DFT results

1. NbNi5Pt6 in Cmmm: r2SCAN convex hull distance ΔE_hull 13 meV/atom, cohesive energy per atom 5.62 eV per atom, DOS(E_F) 0.80 per eV per atom, bare electronic specific heat coefficient γ 22.8 mJ/(mol K²), mass density 15.83 g/cm^3, formation enthalpy with spin-orbit coupling -0.292 eV per atom
2. ordered In0.5Ga0.5S in Pmn21: PET-OMAD-S (machine-learned potential) average linear thermal expansion coefficient at 300 K 7.197 ppm/°C, overall Grueneisen parameter (T = 300 K) 0.270, constant-pressure heat capacity (Cp) at 300 K 45.96 J/(mol K), standard entropy at 298.15 K 65.28 J/(mol K)
3. Na4PbCe3S8 in R-3m: r2SCAN convex hull distance ΔE_hull 2 meV/atom, cohesive energy per atom 4.48 eV per atom, DOS(E_F) 0.93 per eV per atom, bare electronic specific heat coefficient γ 35.2 mJ/(mol K²), mass density 4.12 g/cm^3, formation enthalpy with spin-orbit coupling -1.796 eV per atom
4. MnCo3Al2 in P-3m1: r2SCAN convex hull distance ΔE_hull 6 meV/atom, cohesive energy per atom 4.51 eV per atom, DOS(E_F) 0.41 per eV per atom, bare electronic specific heat coefficient γ 5.76 mJ/(mol K²), mass density 6.93 g/cm^3
5. KGa3 in I-4m2: r2SCAN heat capacity at 50 K and constant volume 42.4 J/(mol K), heat capacity at 100 K and constant volume 74.4 J/(mol K), heat capacity at 200 K and constant volume 91.6 J/(mol K), heat capacity at 298 K and constant volume 96.0 J/(mol K), heat capacity at 600 K and constant volume 98.8 J/(mol K), heat capacity at 1000 K and constant volume 99.6 J/(mol K)
6. Sc8IrSn2 in C2/m: r2SCAN convex hull distance ΔE_hull 96 meV/atom, cohesive energy per atom 4.70 eV per atom, DOS(E_F) 0.71 per eV per atom, bare electronic specific heat coefficient γ 18.4 mJ/(mol K²), mass density 5.21 g/cm^3, formation enthalpy with spin-orbit coupling -0.527 eV per atom
7. Ba2AgAu6Ga in R-3m: r2SCAN convex hull distance ΔE_hull 74 meV/atom, cohesive energy per atom 3.54 eV per atom, DOS(E_F) 0.40 per eV per atom, bare electronic specific heat coefficient γ 9.5 mJ/(mol K²), mass density 10.7 g/cm^3, formation enthalpy with spin-orbit coupling -0.502 eV per atom
8. Ti6Rh5Ga in Immm: r2SCAN convex hull distance ΔE_hull 65 meV/atom, cohesive energy per atom 5.57 eV per atom, DOS(E_F) 0.85 per eV per atom, bare electronic specific heat coefficient γ 24.1 mJ/(mol K²), mass density 8.13 g/cm^3
9. Sr2NiBiN in P4/mmm: r2SCAN convex hull distance ΔE_hull 78 meV/atom, cohesive energy per atom 3.78 eV per atom, DOS(E_F) 0.32 per eV per atom, bare electronic specific heat coefficient γ 3.85 mJ/(mol K²), mass density 6.46 g/cm^3, formation enthalpy with spin-orbit coupling -0.710 eV per atom
10. Mg18Al11 in Cm: r2SCAN convex hull distance ΔE_hull 7 meV/atom, cohesive energy per atom 2.43 eV per atom, DOS(E_F) 0.30 per eV per atom, bare electronic specific heat coefficient γ 20.6 mJ/(mol K²), mass density 2.11 g/cm^3
11. MnCoIrSi in F-43m: r2SCAN heat capacity at 50 K and constant volume 16.0 J/(mol K), heat capacity at 100 K and constant volume 48.0 J/(mol K), heat capacity at 200 K and constant volume 80.0 J/(mol K), heat capacity at 298 K and constant volume 90.0 J/(mol K), heat capacity at 600 K and constant volume 97.2 J/(mol K), heat capacity at 1000 K and constant volume 98.8 J/(mol K)
12. Mn2Pd2Au3 in C2/m: r2SCAN convex hull distance ΔE_hull 26 meV/atom, cohesive energy per atom 3.92 eV per atom, DOS(E_F) 0.27 per eV per atom, bare electronic specific heat coefficient γ 4.48 mJ/(mol K²), mass density 13.52 g/cm^3, formation enthalpy with spin-orbit coupling -0.364 eV per atom
13. Hf2Co2Ni in Immm: r2SCAN convex hull distance ΔE_hull 158 meV/atom, cohesive energy per atom 5.62 eV per atom, DOS(E_F) 0.75 per eV per atom, bare electronic specific heat coefficient γ 8.85 mJ/(mol K²), mass density 12.05 g/cm^3, formation enthalpy with spin-orbit coupling -0.261 eV per atom
14. Ti5GaGe3 in P63/mcm: r2SCAN convex hull distance ΔE_hull 18 meV/atom, cohesive energy per atom 4.89 eV per atom, DOS(E_F) 0.60 per eV per atom, bare electronic specific heat coefficient γ 12.78 mJ/(mol K²), mass density 6.23 g/cm^3
15. Pd2AgS in P21/c: r2SCAN convex hull distance ΔE_hull 82 meV/atom, cohesive energy per atom 3.70 eV per atom, DOS(E_F) 0.52 per eV per atom, bare electronic specific heat coefficient γ 4.88 mJ/(mol K²), mass density 8.91 g/cm^3
16. ThCr2Si2-type SrPd2Sb2 in I4/mmm: r2SCAN convex hull distance ΔE_hull 12 meV/atom, cohesive energy per atom 3.83 eV per atom, DOS(E_F) 0.36 per eV per atom, bare electronic specific heat coefficient γ 4.20 mJ/(mol K²), mass density 7.59 g/cm^3, formation enthalpy with spin-orbit coupling -0.810 eV per atom [experiment: SrPd2Sb2 (CaBe2Ge2 type, low-temperature superconducting phase (LSP), P4/nmm): Sommerfeld coefficient = 13.1 mJ/(mol K²) (polycrystal, specific heat)]
17. amorphous AlHfZrOxNy (Al:Hf:Zr = 76:13:11, O:N = 63:37): r²SCAN+rVV10 (remark: a learned potential made the glass) vibrational entropy (300 K) 1.74 k_B per atom, zero-point energy (ZPE) 86.0 meV/atom
18. Ti6Co5Ni in Immm: PBEsol+DMFT γ 58.54 mJ/(mol K²)
19. ordered Al0.25In0.75P0.75As0.25 in Pm: r2SCAN minimum optical phonon frequency ω_min at the Γ point (imaginary modes negative) 48.83 cm⁻¹, average linear thermal expansion coefficient at 300 K 4.754 ppm/°C, overall Grueneisen parameter (T = 300 K) 0.671, constant-pressure heat capacity (Cp) at 300 K 44.98 J/(mol K), standard entropy at 298.15 K 60.36 J/(mol K)
20. ZrNb2WC4 in R3m: PBEsol+DMFT γ 6.272 mJ/(mol K²)
21. Hf2MoPd in Fm-3m: r2SCAN minimum optical phonon frequency ω_min at the Γ point (imaginary modes negative) 148.3 cm⁻¹, average linear thermal expansion coefficient at 300 K 7.609 ppm/°C, overall Grueneisen parameter (T = 300 K) 1.741, constant-pressure heat capacity (Cp) at 300 K 98.12 J/(mol K), standard entropy at 298.15 K 146.32 J/(mol K)
22. LiBa2Ag3Sb4 in P-4m2: r²SCAN+rVV10 convex hull distance ΔE_hull 5 meV/atom, cohesive energy per atom 3.35 eV per atom, DOS(E_F) 0.31 per eV per atom, bare electronic specific heat coefficient γ 7.4 mJ/(mol K²), mass density 6.79 g/cm^3, formation enthalpy with spin-orbit coupling -0.674 eV per atom
23. CaLa4N4 in I4/m: r2SCAN convex hull distance ΔE_hull 33 meV/atom, cohesive energy per atom 5.43 eV per atom, DOS(E_F) 0.26 per eV per atom, bare electronic specific heat coefficient γ 5.58 mJ/(mol K²), mass density 5.91 g/cm^3
24. SrPd2AsH in Cmcm: r2SCAN convex hull distance ΔE_hull 0.0 meV/atom, cohesive energy per atom 3.79 eV per atom, DOS(E_F) 0.28 per eV per atom, bare electronic specific heat coefficient γ 3.25 mJ/(mol K²), mass density 7.50 g/cm^3
25. HfCoGe2Si2 in R3m: PBEsol+DMFT γ 3.942 mJ/(mol K²)
26. La3Ir3Zn2 in Cmcm: r2SCAN convex hull distance ΔE_hull 66 meV/atom, cohesive energy per atom 5.16 eV per atom, DOS(E_F) 0.54 per eV per atom, bare electronic specific heat coefficient γ 10.16 mJ/(mol K²), mass density 10.58 g/cm^3, formation enthalpy with spin-orbit coupling -0.623 eV per atom
27. Ni4AlSi3 in Pm: r²SCAN, harmonic r2SCAN ratio of the top to the bottom of the first phonon gap (1 if gapless) 1, r2SCAN ZPE 47.5 meV/atom, r2SCAN vibrational entropy at 298 K 191.2 J/(mol K), volumetric lattice heat capacity C_V/V at 298 K from r2SCAN harmonic phonons 2.972 MJ/(m³·K)
28. ZrNbAlC in P63mc: r2SCAN convex hull distance ΔE_hull 47 meV/atom, cohesive energy per atom 6.50 eV per atom, DOS(E_F) 0.31 per eV per atom, bare electronic specific heat coefficient γ 2.96 mJ/(mol K²), mass density 5.86 g/cm^3
29. Pd6Al in R-3m: r2SCAN convex hull distance ΔE_hull 78 meV/atom, cohesive energy per atom 4.35 eV per atom, DOS(E_F) 0.82 per eV per atom, bare electronic specific heat coefficient γ 13.44 mJ/(mol K²), mass density 10.66 g/cm^3
30. TaW2Mo8 in C2/m: r2SCAN convex hull distance ΔE_hull 4 meV/atom, cohesive energy per atom 6.32 eV per atom, DOS(E_F) 0.45 per eV per atom, bare electronic specific heat coefficient γ 11.7 mJ/(mol K²), mass density 12.52 g/cm^3, formation enthalpy with spin-orbit coupling -0.051 eV per atom
31. Ti6NiGe2 in P-62m: r2SCAN convex hull distance ΔE_hull 0.0 meV/atom, cohesive energy per atom 5.04 eV per atom, DOS(E_F) 0.59 per eV per atom, bare electronic specific heat coefficient γ 12.60 mJ/(mol K²), mass density 5.74 g/cm^3
32. TaFeRhZn in F-43m: r2SCAN convex hull distance ΔE_hull 98 meV/atom, cohesive energy per atom 5.16 eV per atom, DOS(E_F) 0.61 per eV per atom, bare electronic specific heat coefficient γ 5.80 mJ/(mol K²), mass density 12.06 g/cm^3, formation enthalpy with spin-orbit coupling -0.281 eV per atom